Computed values

HSE06 gives Mg$_{2}$GeSe$_{4}$ (space group Pnma) a calculated minimum direct energy gap of 2.54 eV. Measurements on Mg2GeSe4 (Pnma) find a band gap of 2.02 eV (orthorhombic, single crystal).

r2SCAN predicts that La$_{15}$FeGe$_{9}$ (space group P6$_{3}$mc) has a cell volume per atom of 29.8 Å^3/atom.

r2SCAN predicts that Mg2Ti3Pt21Cu2 (space group R-3m) has an incompressibility of 241 GPa.

r²SCAN+rVV10 with HSE06 band edges predicts that a BN/PbFI heterobilayer (remark: this method failed a lab check: barrier for holes) has a valence band offset of the bottom layer with respect to the top layer of -0.224 eV.

derived from diffusion Monte Carlo on cohesion (with LDA's fixed nodes) and from the RPA on formation and cohesion (on r²SCAN's orbitals) predicts that TeCl (space group C2/m) has a cohesive-energy deficit in the random-phase approximation (RPA) of 0.12 eV per atom.

r2SCAN predicts that Pd$_{8}$Al$_{2}$B (space group C2/m) has a plasma energy ħω_p of 4.55 eV, a root mean square (RMS) electron velocity on the Fermi surface of 5.64 ×10⁵ m/s, a product of resistivity and mean free path of 14.1 ×10⁻¹⁶ Ω m², a minimum plasma frequency of 4.33 eV, a maximum Drude plasma frequency of 4.73 eV and a resistivity–mean free path product along the best axis of 12.9 ×10⁻¹⁶ Ω m².

r²SCAN+U gives Rh2O3(II)-type Fe2O3 (space group Pbcn) an incompressibility of 215 GPa. As measured, Fe2O3 (hematite, R-3c) has a bulk modulus of 207 GPa (298 K, adiabatic, polycrystalline average).

r2SCAN gives SrMgAg2Ge (space group Imm2) an imaginary part of the dielectric constant due to interband transitions at 3 eV of 9.6 and an imaginary part of the dielectric constant due to interband transitions at 5 eV of 4.7.

r2SCAN gives Cu$_{4}$PdS$_{4}$ (space group I-42m) an imaginary part of the dielectric constant due to interband transitions at 0.5 eV of 86, an imaginary part of the dielectric constant due to interband transitions at 0.75 eV of 46, an imaginary part of the dielectric constant due to interband transitions at 1 eV of 25, an imaginary part of the dielectric constant due to interband transitions at 1.25 eV of 11, an imaginary part of the dielectric constant due to interband transitions at 1.5 eV of 5.2 and an imaginary part of the dielectric constant due to interband transitions at 2 eV of 3.2.

r²SCAN+rVV10 predicts that BaCuSe$_{2}$ (space group P4/nmm) has a cell volume per atom of 25.1 Å^3/atom.

r²SCAN+U and HSE06 predicts that MgCr$_{2}$Sb$_{2}$(PO$_{4}$)$_{4}$ (space group P-1) has a highest longitudinal-optic (LO) polar mode frequency of 1287 cm⁻¹.

r²SCAN+rVV10 predicts that Tl$_{2}$TaBr$_{4}$Cl$_{2}$ (space group C2/m) has a hole mass along the a-axis of 2.4 mₑ, a b-axis hole mass m$_{h}$,b of 3.6 mₑ and an effective hole mass along the ab-plane normal of 16 mₑ.

r2SCAN gives La$_{6}$Rh$_{2}$C (space group P2$_{1}$/c) a number of electrons in occupied 2p states per C atom of 3.1 and a barycentre of the filled part of the C 2p band referenced to the Fermi energy of -1.94 eV.

r²SCAN+rVV10 predicts that Bi$_{3}$AuSe$_{2}$ (space group P-3m1) has a Bi-6s N(E$_{F}$) per eV per Bi atom of 0.029, a Bi-6p N(E$_{F}$) per eV per Bi atom of 0.51, an Au-5d N(E$_{F}$) per eV per Au atom of 0.068 and a Se-4p N(E$_{F}$) per eV per Se atom of 0.28.

r2SCAN predicts that Hf6RuSi2 (space group P-62m) has an average QTAIM charge of Hf of 1.05 e, an average QTAIM charge of Ru of -2.40 e and an average QTAIM charge of Si of -1.94 e.

HSEsol gives Zr$_{2}$Ir$_{3}$Cd$_{2}$ (space group R-3m) (-1.2% uniaxial strain along [1-100]) a cell volume per atom of 18.2 Å^3/atom.